With r2SCAN+U, we obtain for orthorhombic Ni₃MoO₄(TeO₃)₂ (P2₁2₁2₁, no. 19) a formation energy from the elements of -1.43 eV atom⁻¹.

Calculations on tetragonal Rh₂CoPb (I4/mmm, no. 139) with DFT (PBEsol) yield a formation energy from the elements of 0.14 eV atom⁻¹.

Calculations on microcline (KAlSi₃O₈) with r2SCAN meta-GGA yield a formation energy from the elements of -3.04 eV atom⁻¹. In experiments on it, the formation enthalpy is -3968.1 kJ/mol (microcline, 298 K).

Calculations on tetragonal Ba₂YO₄ (I4/mmm, no. 139) with HSE06 hybrid DFT yield a formation energy from the elements of -2.61 eV atom⁻¹.

With r2SCAN+rVV10, we obtain for orthorhombic Na₂AuBi (Cmcm, no. 63) a formation energy from the elements of -0.41 eV atom⁻¹.

Calculations on monoclinic RaPb₂I₆ (C2/m, no. 12) with r2SCAN+rVV10 yield a formation energy from the elements of -1.12 eV atom⁻¹.

Calculations on tetragonal Sr₂PdPt₄Ga₃ (P-4m2, no. 115) with r2SCAN meta-GGA yield a formation energy from the elements of -0.85 eV atom⁻¹.

Calculations on cubic Rb₃BiSe₄ (I-43m, no. 217) with BEEF-vdW yield a formation energy from the elements of -0.82 eV atom⁻¹.

With HSE06 hybrid DFT, we obtain for cubic Mg₄ZnCd₃Hg₄ (P-43m, no. 215) a formation energy from the elements of -0.01 eV atom⁻¹.

With r2SCAN meta-GGA, we obtain for monoclinic Sc₂HfSe₄ (C2/m, no. 12) a formation energy from the elements of -1.74 eV atom⁻¹.

With r2SCAN meta-GGA, we obtain for Sc6Zr2Ti (P42/mnm) a formation energy from the elements of 0.08 eV atom⁻¹.

Calculations on monoclinic Na₃MnBr₆ (C2/c, no. 15) with r2SCAN+U+rVV10 yield a formation energy from the elements of -1.40 eV atom⁻¹.

With SCAN, we obtain for cubic Cd₃PbTe₄ (Pm-3m, no. 221) (remark: doubtful: it includes the strain energy of another functional's geometry) a formation energy from the elements of -0.31 eV atom⁻¹.

Calculations on baddeleyite (ZrO₂) with r2SCAN meta-GGA yield a formation energy from the elements of -3.74 eV atom⁻¹. In the lab, it shows a formation enthalpy of -1101 kJ/mol (monoclinic).

With r2SCAN meta-GGA, we obtain for rhombohedral SrCu₃Se₃ (R-3, no. 148) a formation energy from the elements of -0.76 eV atom⁻¹.

With r2SCAN meta-GGA, we obtain for orthorhombic Zr₃NiPt₂Zn₂Al (Amm2, no. 38) a formation energy from the elements of -0.83 eV atom⁻¹.

With r2SCAN meta-GGA, we obtain for LaSc2Si4 (Immm) a formation energy from the elements of -0.76 eV atom⁻¹.

Calculations on tetragonal HfTiZrNi₄Sb₄ (I-4, no. 82) with r2SCAN+rVV10 yield a formation energy from the elements of -0.67 eV atom⁻¹.

With r2SCAN+U, we obtain for tetragonal SrCaCu₂O₄ (I4/mmm, no. 139) a formation energy from the elements of -2.00 eV atom⁻¹.

With DFT-LDA, we obtain for Bi2Pb2O7 (Fd-3m) (remark: doubtful: it includes the strain energy of another functional's geometry) a formation energy from the elements of -1.32 eV atom⁻¹.

Calculations on rhombohedral PbAl₂ZrO₆ (R32, no. 155) with r2SCAN meta-GGA yield a formation energy from the elements of -2.79 eV atom⁻¹.

With r2SCAN meta-GGA, we obtain for tetragonal Ca₂Mg₅P₃N₂ (I4/mmm, no. 139) a formation energy from the elements of -1.00 eV atom⁻¹.

With r2SCAN meta-GGA, we obtain for rhombohedral Mg₂Cd₂S₃Se (R-3m, no. 166) (remark: doubtful: it includes the strain energy of another functional's geometry) a formation energy from the elements of -1.17 eV atom⁻¹.

Calculations on hexagonal FeCo₄Pt (P6/mmm, no. 191) with DFT (PBEsol) yield a formation energy from the elements of 0.00 eV atom⁻¹.

With rev-vdW-DF2, we obtain for TeSbCl (P3m1) a formation energy from the elements of -0.54 eV atom⁻¹.

With r2SCAN+SOC, we obtain for rhombohedral Ti₂GeC (R3m, no. 160) a formation energy from the elements of -0.89 eV atom⁻¹.

With r2SCAN+rVV10, we obtain for trigonal LaGa₂Si₂ (P-3m1, no. 164) a formation energy from the elements of -0.41 eV atom⁻¹.

With r2SCAN meta-GGA, we obtain for monoclinic Ba₄RhAg (C2/c, no. 15) a formation energy from the elements of -0.19 eV atom⁻¹.

Calculations on Al4PAs3 (P3m1) with r2SCAN+rVV10 yield a formation energy from the elements of -0.63 eV atom⁻¹.

With r2SCAN meta-GGA, we obtain for tetragonal RhIrAl₂ (P4/mmm, no. 123) a formation energy from the elements of -1.10 eV atom⁻¹.

With r2SCAN meta-GGA, we obtain for rhombohedral Mg₂Hg₃S₄Se (R3m, no. 160) a formation energy from the elements of -0.78 eV atom⁻¹.

With r2SCAN+rVV10, we obtain for monoclinic LaY₃Se₆ (P2₁/m, no. 11) a formation energy from the elements of -2.25 eV atom⁻¹.